At the r²SCAN level, NbNi2Pt6 (C2/m) shows a compression modulus of 244 GPa.

At the r²SCAN level, tetragonal Y2PdCu3Ga4 (P-4m2) shows a compression modulus of 107 GPa.

According to r²SCAN, cubic HfZrFeCu (F-43m) has a compression modulus of 133 GPa.

At the r2SCAN+rVV10 level, rhombohedral In2Nb3S6 (R32) shows a compression modulus of 37 GPa.

According to r2SCAN+rVV10, Mg2ZnBi2 (Ibam) has a compression modulus of 45 GPa.

According to PBE+D3, tetragonal lutetium nickel borocarbide (I4/mmm) has a compression modulus of 202 GPa.

At the GGA-PBEsol level, TiNb2Pt (P42/mmc) shows a compression modulus of 209 GPa.

At the r²SCAN level, trigonal Be6TeS5 (P3m1) shows a compression modulus of 87 GPa.